First-principles data

- Sr2MnAmO6 in Fm-3m: r2SCAN+U enthalpy of formation -2.81 eV per atom
- hexagonal close-packed elemental tin, (11-20) facet, slab thickness = 10.1 Å: GGA-PBEsol avg. NN distance r_NN 3.151 Å, slab thickness between the outermost nuclei 7.831 Å, closest atom–atom distance 3.089 Å
- Cr3Ta8O24 in P2/m, temperature: 300: Boltzmann equation in r2SCAN+U (remark: without scattering by electrons or spins; metallic, and in good metals electrons carry most of the heat; the lattice part leaves out scattering by electrons, so may be too high) mean phonon thermal conductivity κ_ph at 300 K calculated using r2SCAN with a Hubbard U correction 6.17 W/m·K, lowest directional κ_L at 300 K (r2SCAN+U, phonon BTE) 5.57 W/m·K, ratio of maximum to minimum directional lattice thermal conductivity at 300 K from the Boltzmann transport equation with r2SCAN+U 1.23
- TaRuB in Pmma: r2SCAN meta-GGA compression modulus 308 GPa
- magnesium carbodiimide (MgCN2) in I-42d: GGA-PBEsol theoretical electronic band gap 4.07 eV
- AgMnSnSe4 in Imma: r2SCAN+SOC magnetic anisotropy energy density 0.78 MJ/m³, E_MAE 0.83 meV per magnetic atom, μ₀H_a 7.3 T, κ (magnetic hardness) 3.67, upper bound on (BH)_max 15 kJ/m³, spin magnetization 0.27 T
- V4WPt5 in P4/mmm: r2SCAN meta-GGA free-carrier plasma frequency 3.88 eV, r.m.s. Fermi speed 3.29 ×10⁵ m/s, resistivity–mean free path product (ρλ) 13.0 ×10⁻¹⁶ Ω m², lowest free-carrier plasma energy 2.87 eV, maximum plasma frequency 4.29 eV, ρ_0λ along the best axis 10.7 ×10⁻¹⁶ Ω m²
- Mg2ZnO3 in Cc: r2SCAN meta-GGA (remark: signs depend on the cell's orientation) NLO coefficient d33 2.46 pm/V, NLO coefficient d12 1.61 pm/V, NLO coefficient d11 -1.55 pm/V, NLO coefficient d31 -1.16 pm/V, NLO coefficient d32 -1.06 pm/V, NLO coefficient d13 -0.01 pm/V
- CsLiFeS2 in Cmme: r2SCAN meta-GGA density of states effective mass for electrons 7.0 m0, N_c at 300 K 4.7e+20 per cm³, separation between the lowest conduction band and the next one of the same spin 0.20 eV, m_h 9.4 m0, m_h* (DOS) 13 m0, 300 K effective density of valence-band states N_V 1.1e+21 per cm³
- SrSnN2 in I-42d: r2SCAN shifted to the HSE06 gap long-wavelength limit of the optical refractive index n_∞ 2.35, high-frequency dielectric constant ε_∞ 5.54, n(589 nm) 2.54, long-wavelength birefringence 0.098, birefringence Δn at 589 nm 0.028, absorption threshold for vertical transitions at α = 1 μm⁻¹ 2.23 eV
- Be2AsP7 in P1: HSE06 hybrid DFT theoretical direct band gap 0.722 eV
- MnFe6Co2 in C2/m, (31-1) facet: r2SCAN meta-GGA surface energy 2.54 J m⁻²
- Mg2Pt4B in Cmmm: HSE06 hybrid DFT (remark: doubtful: differences from other cells or methods may come from unequal k-meshes, smearings or other settings) DOS within ~0.2 eV of E_F 0.226 states/eV per atom
- Y6SbP2Te3 in C2/m: r2SCAN+rVV10 free-carrier plasma frequency 2.51 eV, r.m.s. Fermi speed 4.81 ×10⁵ m/s, resistivity–mean free path product (ρλ) 40.0 ×10⁻¹⁶ Ω m², lowest free-carrier plasma energy 2.06 eV, maximum plasma frequency 3.03 eV, ρ_0λ along the best axis 26.9 ×10⁻¹⁶ Ω m²
- CaZn2TeO6 in R3: r2SCAN meta-GGA electron eff. mass (ab plane) 0.34 m0, effective mass of electrons along the crystallographic c axis 0.36 m0
- Sr2TbAlSe5 in Cmc21, Se vacancy, site 4a at 0 0.5 0.91: r2SCAN+rVV10 with HSE06 band edges (remark: further charges may be stable) unpaired electron count at charge +2 0.00, unpaired electron count at charge +1 1, unpaired electron count at charge 0 0.00
- TaRuAs in P-6m2: r2SCAN meta-GGA cell volume per atom 15.2 Å³/atom
- NaCl-type thulium monosulphide: r2SCAN meta-GGA electronic DOS at the Fermi energy 0.41 per eV per atom
- Sc6MgIn in P4/mmm: r2SCAN meta-GGA (remark: metallic, and in good metals electrons carry most of the heat) Pugh's ratio B/G 1.59, compressional wave velocity 5.48 km s⁻¹, shear-wave speed c_s 3.21 km s⁻¹, average sound velocity 3.56 km s⁻¹, Debye characteristic temperature 368 K, theoretical minimum κ_L 0.80 W/m·K
- BaB12H12 in P31c: r2SCAN meta-GGA max. thickness-shear k² 1.5 %, maximum e_31,f of a clamped film 0.10 C m⁻², energy harvesting figure of merit in the optimum orientation 0.27 GPa
- Cu2Au6Zn in C2/m: r2SCAN meta-GGA CIELAB lightness L* 85, CIELAB a* 5, colour coordinate b* 16, CIELAB chroma 17
- Mg2GeSe4 in Pnma, Al_Ge center, under the most favorable growth conditions for the defect: r2SCAN with HSE06 band edges (remark: further charges may be stable) charge-state +1 formation energy (E_F at the VB maximum) 1.15 eV, charge-state 0 formation energy (E_F at the VB maximum) 0.89 eV, charge-state -1 formation energy (E_F at the VB maximum) 1.38 eV
- Sr2Ag2IrO6 in C2/m: r2SCAN meta-GGA crystallographic density D_x 5.70 g cm⁻³
- BaAu2P4 in Fddd: r2SCAN+SOC (remark: The undoped crystal's own electrons and holes change the coefficient by 10 μV/K or more up to 10¹⁸ per cm³ at 600 K and up to 10¹⁹ at 900 K, and the second set's often at heavier doping and lower temperature too. Those values hang on the gap, and on giving electrons and holes the same relaxation time. r2SCAN usually makes a gap too narrow. HSE06 gives these bands a gap of 0.74 eV) intrinsic σ/τ along c at 300 K 0.00011 ×10¹⁸ per Ω m s, intrinsic σ/τ along c at 600 K 0.031 ×10¹⁸ per Ω m s, intrinsic σ/τ along c at 900 K 0.23 ×10¹⁸ per Ω m s
- perovskite YScO3(100) covered by cubic VH2(111): r2SCAN+rVV10 (remark: this method failed a lab check: work of separation) work of separation W_sep 1.06 J m⁻²
- CrSb(SeO3)4 in P21/c: r2SCAN+U shear modulus 32.6 GPa, Young's modulus 79.3 GPa, Poisson's ratio σ 0.22, crystallographic density D_x 4.36 g cm⁻³, bulk modulus B 46.5 GPa, universal anisotropy index A^U 1.6
- yttrium tetraboride (YB4) in P4/mbm: r2SCANh enthalpy of formation -0.66 eV per atom [expt.: formation enthalpy = -261.7 kJ/mol (UB4 type, 298 K, reaction calorimetry with Pt)]
- Cs2PtP2 in Cmcm: r2SCAN+rVV10 energy above hull (E_hull) 0.0 meV per atom, cohesive energy per atom 3.64 eV per atom, crystallographic density D_x 5.57 g cm⁻³, DFT+SOC formation energy -0.669 eV per atom
- MgTi0.125Ge0.875O3 in R-3, substitutionally disordered alloy: r2SCAN meta-GGA cell volume per atom 9.8 Å³/atom
- La2MnCo2 in Immm: r2SCAN+SOC orbital moment per Co atom (M ∥ a) 0.052 μB
- ordered MgBr0.5I1.5 in Pm, uniaxial [010] strain of -1.5%: MACE-MPA-0+D3(BJ) (machine-learned potential) lowest ω_opt(Γ) (< 0 if imaginary) 61.68 cm-1
- Cu2SnP2 in P-3m1: r2SCAN meta-GGA distance between the nearest copper and phosphorus atoms 2.30 Å, distance between the nearest tin and phosphorus atoms 2.78 Å